Simulation summary

| Crystal | Theory | Remark | Result |
|---|---|---|---|
| amorphous Si55Mg45 oxide | r2SCAN+rVV10 | a learned potential made the glass | harmonic heat capacity (500 K) 1.02 J/(g K); harmonic heat capacity (600 K) 1.07 J/(g K) |
| amorphous Hf35Ti35Zr30 oxide | r2SCAN+rVV10 | a learned potential made the glass | harmonic heat capacity (500 K) 0.478 J/(g K); harmonic heat capacity (600 K) 0.495 J/(g K) |
| amorphous Fe70B30 | r2SCAN meta-GGA | a learned potential made the glass | harmonic heat capacity (100 K) 0.223 J/(g K); harmonic heat capacity (150 K) 0.333 J/(g K); harmonic heat capacity (200 K) 0.405 J/(g K); harmonic heat capacity (250 K) 0.453 J/(g K); harmonic heat capacity (300 K) 0.485 J/(g K); harmonic heat capacity (400 K) 0.524 J/(g K) |
| glassy (La2O3)0.379(SiO2)0.621 | r2SCAN+rVV10 | a learned potential made the glass | harmonic heat capacity (100 K) 0.193 J/(g K); harmonic heat capacity (150 K) 0.275 J/(g K); harmonic heat capacity (200 K) 0.336 J/(g K); harmonic heat capacity (250 K) 0.382 J/(g K); harmonic heat capacity (300 K) 0.418 J/(g K); harmonic heat capacity (400 K) 0.469 J/(g K) |
| melt-quenched amorphous W51Ti49 (at.%) | r2SCAN meta-GGA | a learned potential made the glass; some cells are partly ordered | harmonic heat capacity (500 K) 0.208 J/(g K); harmonic heat capacity (600 K) 0.210 J/(g K) |
| glassy C78B9Si8N5 (density 3.133 g/cm³) | r2SCAN+rVV10 | a learned potential made the glass; the glass is under strong stress | harmonic heat capacity (100 K) 0.0832 J/(g K); harmonic heat capacity (150 K) 0.210 J/(g K); harmonic heat capacity (200 K) 0.368 J/(g K); harmonic heat capacity (250 K) 0.534 J/(g K); harmonic heat capacity (300 K) 0.697 J/(g K); harmonic heat capacity (400 K) 0.977 J/(g K) |
| glassy Si55N28C12H5 (density 2.424 g/cm³) | r2SCAN+rVV10 | a learned potential made the glass | harmonic heat capacity (500 K) 0.966 J/(g K); harmonic heat capacity (600 K) 1.02 J/(g K) |
| glassy B68H27N5 (density 1.881 g/cm³) | r2SCAN+rVV10 | a learned potential made the glass; the alloy has partly unmixed | harmonic heat capacity (500 K) 1.92 J/(g K); harmonic heat capacity (600 K) 2.13 J/(g K) |